vdW-DF2 run on NaN3 (R-3m) finished: volume of the conventional unit cell (hexagonal axes) = 176.0 Å³, number of atoms in the cell = 12, volume per atom = 14.67 Å³
PET-OMat-S (machine-learned potential) run on In4NAs3 (Amm2) finished: volume of the conventional unit cell = 413.2 Å³, number of formula units Z = 2
r2SCAN meta-GGA run on NiPd₃Cu₂In₂ (C2/m) finished: volume of the conventional unit cell (Z = 2) = 235.7 Å³, volume per atom = 14.73 Å³
HSEsol run on Ag₂PdBr₆ (R3̄) finished: volume of the conventional unit cell (hexagonal axes) = 719.0 Å³, number of atoms in the cell = 27, volume per atom = 26.63 Å³
r2SCAN+D3(BJ)-ATM run on RhPt3 (Pmmm) finished: volume of the conventional unit cell (4 atoms) = 59.26 Å³
PET-OMat-S (machine-learned potential) run on Mg₄SnTeSe₄ (Cm) finished: volume of the conventional unit cell = 604.7 Å³, number of formula units Z = 2, volume per atom = 30.23 Å³
PET-MAD-S 1.6 (machine-learned potential) run on Hf2Zr2Pt3Au (Fmm2) finished: volume of the conventional unit cell = 615.0 Å³, number of atoms in the cell = 32, volume per atom = 19.22 Å³
DFT (PBEsol) run on ZrW₂TaC₄ (C2/m) finished: volume of the conventional unit cell = 175.0 Å³, number of atoms in the cell = 16
HSE06 hybrid DFT run on Ti₂VW₃ (P4/mmm) finished: volume of the conventional unit cell = 92.05 Å³, number of atoms in the cell = 6
PET-OMAD-S (machine-learned potential) run on Ti₃Sb₄ (I4/mmm) finished: volume of the conventional unit cell = 282.4 Å³, number of formula units Z = 2
r2SCAN+D4 run on AgZn₂AlS₄ (I4̄2m) finished: volume of the conventional unit cell = 322.3 Å³, number of formula units Z = 2
r2SCAN meta-GGA run on CaPtCd (Pnma) finished: volume of the conventional unit cell (12 atoms) = 265.0 Å³
rVV10 run on Mg₂Al₂Se₅ (P3̄m1) finished: volume of the conventional unit cell (9 atoms) = 216.5 Å³, volume per atom = 24.06 Å³
r2SCAN+rVV10 run on CuAlSiSe₄ (I4̄) finished: volume of the conventional unit cell (14 atoms) = 319.1 Å³, volume per atom = 22.79 Å³
r2SCAN+U run on Y₁₆CrMo₁₅O₄₈ (P1̄) finished: volume of the conventional unit cell = 983.2 Å³, number of atoms in the cell = 80
WC run on YScO2S (P4mm) finished: volume of the conventional unit cell = 83.07 Å³, number of atoms in the cell = 5
rev-vdW-DF2 run on MgSnO2 (P4/nmm) finished: volume of the conventional unit cell (8 atoms) = 139.3 Å³
HSE06 hybrid DFT run on HfTaNbIr (F4̄3m) finished: volume of the conventional unit cell = 275.0 Å³, number of atoms in the cell = 16, volume per atom = 17.19 Å³
r2SCAN meta-GGA run on KPd2SiTe4 (I-42m) finished: volume of the conventional unit cell = 455.8 Å³, number of atoms in the cell = 16
r2SCAN meta-GGA run on Sc2RuAu (P4/mmm) finished: volume of the conventional unit cell = 71.08 Å³, number of atoms in the cell = 4
SevenNet-l3i5 (machine-learned potential) run on LuLaN2 (R-3m) finished: volume of the conventional unit cell (hexagonal axes, Z = 3) = 190.9 Å³, volume per atom = 15.91 Å³
DFT-LDA run on LiScAuSn (F4̄3m) finished: volume of the conventional unit cell = 281.6 Å³, number of formula units Z = 4
LAK run on YNiSi₃ (Cmmm) finished: volume of the conventional unit cell = 330.2 Å³, number of formula units Z = 4
r2SCAN meta-GGA run on K₂AgSbI₆ (Fm3̄m) finished: volume of the conventional unit cell = 1704 Å³, number of formula units Z = 4, volume per atom = 42.60 Å³